Simulation summary

LDA run on rhombohedral ScMg2SbO6 (space group R3) finished: net magnetic moment = 0.00 μB/formula unit
r2SCAN run on cubic PdNaH3 (space group Pm-3m) finished: net magnetic moment = 0.00 μB/formula unit
r2SCAN run on monoclinic PtLa2NaO6 (space group P21/c) finished: net magnetic moment = 1.0 μB/formula unit
r2SCAN run on Na7O2I3 (space group I4/mmm) finished: net magnetic moment = 0.00 μB/formula unit
HSEsol run on Cu3Mg8SbO12 (space group P-31m) finished: net magnetic moment = 0.00 μB/formula unit
HSE06 run on tetragonal IrNa4O4 (space group I4/m) (remark: other calculations of this phase find no net moment) finished: net magnetic moment = 3.00 μB/formula unit
rev-vdW-DF2 run on orthorhombic SnRbBr3 (space group Pnma) finished: net magnetic moment = 0.00 μB/formula unit
r2SCAN run on cubic Ga6TbLi (space group Fm-3m) (remark: 4f moments left out) finished: net magnetic moment = 0.00 μB/formula unit
r²SCAN+rVV10 run on Mn2Co4Al3In3 (space group I4/mmm) (remark: another spin order may be lower) finished: net magnetic moment = 9.63 μB/formula unit
r2SCAN run on rhombohedral Co15Zn7CuPbS32 (space group R3m) finished: net magnetic moment = 0.00 μB/formula unit
r2SCAN run on La2MgGeO6 (space group Fdd2) finished: net magnetic moment = 0.00 μB/formula unit
r2SCAN run on trigonal Pd6Mg2B (space group P-3m1) finished: net magnetic moment = 0.00 μB/formula unit